Simulation summary

monoclinic Cu2In2SeS3 [C2, monoclinic]
functional: r²SCAN, harmonic
upper-to-lower edge frequency ratio of the lowest phonon band gap (r2SCAN, 1 if no gap): 1.07
E_ZPE (r2SCAN): 32.7 meV per atom
r2SCAN vibrational entropy at 298 K: 278.4 J/(mol K)

cubic Cr3Sn [Pm-3n, cubic]
functional: PBEsol+DMFT
Sommerfeld constant: 13.184 mJ/(mol K²)

Zr3ZnC2 [P63/mmc]
functional: DFT (r2SCAN)
energy above the ground-state hull: 65 meV per atom
E_coh: 6.38 eV atom⁻¹
electronic density of states at the Fermi level N(E_F): 0.41 per eV per atom
unrenormalised electronic heat capacity coefficient: 5.76 mJ/(mol K²)
mass density: 6.36 g/cm3

hexagonal Ag7Au2 [P-62m, hexagonal]
functional: DFT (r2SCAN)
energy above the ground-state hull: 34 meV per atom
E_coh: 3.01 eV atom⁻¹
electronic density of states at the Fermi level N(E_F): 0.25 per eV per atom
unrenormalised electronic heat capacity coefficient: 5.31 mJ/(mol K²)
mass density: 12.1 g/cm3
ΔH_f (incl. SOC): -0.020 eV atom⁻¹